Ca4Co2O7 (Cmce) / PBE+U / total magnetic moment: 0.00 μB per formula unit